When GaAlSeS (#156) is calculated with r²SCAN+D3(BJ), the unit-cell volume is 92.66 Å³ and the number of formula units Z is 1.

When SrMg5Se6 (#12) is calculated with DFT-PBEsol, the cell volume V (Z = 2) is 523.8 Å³.

When chalcopyrite Ga0.5Al0.5As (#122) is calculated with DFT-r2SCAN, the unit cell volume (16 atoms) is 365.2 Å³.

We ran DFT-HSE06 on Al6PAs5 (#146) and found that its unit cell volume (hexagonal axes, 36 atoms) is 807.7 Å³.

When Ba3Al2Si2 (#71) is calculated with PBE+D3, the cell volume V (Z = 2) is 431.9 Å³.

When Ti3Co2IrRh3Al3 (#44) is calculated with DFT-PBEsol, the cell volume V (Z = 2) is 319.1 Å³.

When KPdF3 (Pm-3m) is calculated with DFT-r2SCAN, the unit cell volume is 77.55 Å³ and the number of formula units Z is 1.

When Bi2TaNbO8 (#3) is calculated with DFT-r2SCAN, the cell volume V is 159.7 Å³ and the number of formula units Z is 1.

We ran HSEsol on NaLiSnSe2 (#31) and found that its unit cell volume (Z = 2) is 225.2 Å³ and its volume per atom is 22.52 Å³.

When Y7Ni2Te2 (#44) is calculated with DFT-r2SCAN, the cell volume V (22 atoms) is 587.0 Å³.

When InH2F (#123) is calculated with DFT-PBEsol, the unit cell volume is 60.47 Å³ and the number of atoms in the cell is 4.

When Li2ScCu2Al (#156) is calculated with DFT-PBE, the volume of the unit cell (Z = 3) is 283.3 Å³ and the volume per atom is 15.74 Å³.